## RbAuPb₃ (space group I4mm)
r2SCAN+rVV10 results
share of the equilibrium shape on {001}: 4.3 %

## ZrPd4Sb (space group Cmmm)
r²SCAN results
interband ε2 (3 eV): 16
interband ε2 (5 eV): 8.7

## HfMo₃W₂N₆ (space group P3m1)
PBEsol results
density of states within about 0.4 eV of the Fermi level: 0.390 states/eV per atom

## AlB2-type ScZn₂
r²SCAN results
formation energy: -0.4 eV/atom

## Ti₂SiGeO₈ (space group I4̄m2), in the Hf₂SiGeO₈ lattice
PBEsol results
bulk modulus: 127 GPa

## Y₅Al₂O₂ (space group Imma)
anisotropic Eliashberg theory in r2SCAN results
superconducting temperature by anisotropic Eliashberg theory in r2SCAN, with any correction for spin-orbit coupling: 0.5 K

## CrMnRhGe (space group F4̄3m)
r²SCAN results
permittivity at 633 nm (ε1): 13
permittivity at 633 nm (ε2): 18

## SrGaSbO (space group P6₃mc), (112̄0) facet, outermost layer SrGaSbO, subsurface SrGaSbO, from the bulk band edges
HSE06 results
surface ionization energy: 4.0 eV

## CoTiRhSe4 (space group Cm), (010) surface, 7.0 Å film
PBEsol results
surface energy: 0.8 J/m2

## Ca₂TiO₄ (space group I4/mmm), (100) facet, outermost layer Ca₂TiO₄, subsurface Ca₂TiO₄
r²SCAN results
outer atoms move out from slab middle (Ca): -0.30 Å
outer atoms move out from slab middle (Ti): -0.07 Å

## Na2BeSe2 (space group Ibam)
r2SCAN + SOC results
r2SCAN gap with the coupling: 3.51 eV

## Ag₂CdGeTe₂Se₂ (space group C2), point defect F_Se
r2SCAN+rVV10 with HSE06 band edges results
transition level above valence band (+1/-1): 0.55 eV
transition level below conduction band (+1/-1): 0.25 eV

## Cd₅SnSTeSe₄ (space group Cm)
MACE-MPA-0 (machine-learned potential) results
formation energy: -0.4 eV/atom

## cubic ScPtSb(110) covered by tetragonal Sn(100)
r2SCAN+rVV10 results
remark: this method failed a lab check: work of separation
work of separation: 1.28 J/m²

## GeSbSe3 (space group R-3), +1% uniaxial strain along [1-100]
PET-OMat-S+D3(BJ) (machine-learned potential) results
energy relative to the unstrained cell: 0.396 meV/atom
uniaxial stress, positive in tension: 0.418 GPa

## Y₃CrS₆ (space group Pnnm), 600 K
r²SCAN results
lattice thermal conductivity: 1.6 W/(m K)
isotopically pure lattice thermal conductivity: 1.6 W/(m K)
lattice thermal conductivity in 100 nm grains: 1.4 W/(m K)
lattice thermal diffusivity: 0.80 mm²/s
isochoric heat capacity: 2.02 MJ/(m³ K)
heat capacity weighted anharmonic linewidth percent of frequency: 3.0

## RuPtAl₂ (space group Fm3̄m)
r²SCAN results
plasma frequency: 4.49 eV
rms Fermi velocity: 6.45 ×10⁵ m/s
resistivity times mean free path: 20.0 ×10⁻¹⁶ Ω m²

## TaVO₄ (space group I4₁md), (110) facet, outermost layer 2 O, subsurface TaV, from the bulk band edges
r2SCAN+U results
surface electron affinity: 5.1 eV

## BeTe (space group F-43m)
revPBE+D3 results
electronic permittivity: 7.51
measured: electronic permittivity 7 (zinc blende, 298 K, infrared reflection)

## Y₃GaS₆ (space group Cmc2₁), 300 K
r²SCAN results
frequency below which heat is carried in 100 nm grains (50%): 55 cm-1
frequency below which heat is carried in 100 nm grains (90%): 136 cm-1

## C8H7KO2S (space group P21/c)
r2SCAN+rVV10 results
formation energy: -0.3 eV/atom

## Ca₃AgGe₃ (space group C2/m)
r²SCAN results
interband ε2 (0.5 eV): 10
interband ε2 (0.75 eV): 8.6
interband ε2 (1 eV): 10
interband ε2 (1.25 eV): 11
interband ε2 (1.5 eV): 9.9
interband ε2 (2 eV): 14

## Na₂RuTeO₆ (space group R3)
r²SCAN results
magnetisation: 0.18 T

## Ni₁₄SiP (space group P4/mmm)
r²SCAN results
magnetisation: 0.52 T
spin polarisation at Fermi level: -75 %